Calculated properties

Mg3HgO4 (Cmmm) | DFT-r2SCAN | shortest Mg–O distance 2.07 angstrom | shortest Hg–O distance 2.31 angstrom
VS$_{2}$Cl$_{2}$ (C2/m) | r2SCAN+rVV10 | shortest S–S distance 1.98 angstrom | shortest V–S distance 2.41 angstrom | shortest V–Cl distance 2.44 angstrom
CuGaBrCl$_{3}$ (P1) | r2SCAN+rVV10 | shortest Ga–Cl distance 2.20 angstrom | shortest Cu–Cl distance 2.30 angstrom | shortest Ga–Br distance 2.33 angstrom
EuLu$_{2}$O$_{4}$ (Pnma) | DFT-r2SCAN | shortest Lu–O distance 2.17 angstrom | shortest Eu–O distance 2.56 angstrom
Ta$_{3}$NbSn (C2/c) | DFT-r2SCAN | shortest Ta–Nb distance 2.64 angstrom | shortest Nb–Sn distance 2.94 angstrom
Ti2CP (P63/mmc) | DFT-r2SCAN | shortest Ti–C distance 2.18 angstrom | shortest Ti–P distance 2.50 angstrom
ordered Ba$_{0.2}$Sr$_{0.1}$Ca$_{0.7}$ (Cmmm) | DFT-r2SCAN | shortest Ca–Ca distance 3.74 angstrom | shortest Ba–Ba distance 3.93 angstrom | shortest Sr–Sr distance 3.93 angstrom
ErMo$_{2}$Al$_{4}$ (I4/mmm) | DFT-r2SCAN | shortest Al–Al distance 2.60 angstrom | shortest Mo–Mo distance 2.66 angstrom | shortest Er–Al distance 2.89 angstrom
Ti$_{4}$Sb$_{2}$N (Pbam) | DFT-r2SCAN | shortest Ti–N distance 2.01 angstrom | shortest Ti–Sb distance 2.73 angstrom
MnIr$_{5}$ (Cm) | DFT-r2SCAN | shortest Ir–Ir distance 2.67 angstrom | shortest Mn–Ir distance 2.68 angstrom
Mg$_{2}$FeRhAs$_{2}$ (Ibam) | DFT-r2SCAN | shortest Fe–As distance 2.46 angstrom | shortest Rh–As distance 2.59 angstrom | shortest Mg–As distance 2.69 angstrom
C$_{30}$H$_{40}$Br$_{2}$O$_{2}$S$_{2}$ (P$\bar{1}$) | r2SCAN+rVV10 | shortest C–H distance 1.08 angstrom | shortest C–O distance 1.36 angstrom | shortest C–C distance 1.37 angstrom | shortest C–S distance 1.72 angstrom | shortest C–Br distance 1.89 angstrom
Tl$_{2}$CaNiF$_{6}$ (Fm$\bar{3}$m) | r2SCAN+U | shortest Ni–F distance 2.02 angstrom | shortest Ca–F distance 2.24 angstrom | shortest Tl–F distance 3.01 angstrom
MgZn$_{2}$Se$_{3}$ (Cc) | DFT-r2SCAN | shortest Zn–Se distance 2.45 angstrom | shortest Mg–Se distance 2.55 angstrom
YScPd$_{2}$Bi$_{2}$ (Pm) | DFT-r2SCAN | shortest Sc–Pd distance 2.77 angstrom | shortest Pd–Bi distance 2.78 angstrom | shortest Y–Pd distance 2.86 angstrom
Sc2IrPd3Ge4 (P-4m2) | DFT-r2SCAN | shortest Pd–Ge distance 2.38 angstrom | shortest Ir–Ge distance 2.49 angstrom | shortest Sc–Ge distance 2.96 angstrom